Computed values

Q: What does PBEsol give for tetragonal CdSc2Zr [P4/mmm] (+1.5% biaxial strain in the (001) plane)?
A: The density of states within about 0.2 eV of the Fermi energy is 1.023 states/eV per atom, the mean magnitude of the group velocity on the Fermi surface is 2.372 10⁵ m/s and the half-trace of the in-plane stress tensor (compression negative) is 1.127 GPa.

Q: What does HSE06 give for cubic Mn3Sn [Pm-3n] (remark: not the ground state)?
A: The density of states within about 0.2 eV of the Fermi energy is 0.360 states/eV per atom, the spin polarization around the Fermi energy is 24.59 %, the G_VRH is 32.99 GPa, the VRH Young's modulus is 83.80 GPa, the second-order elastic constant C11 is 132.3 GPa and the second-order elastic constant C12 is 24.92 GPa.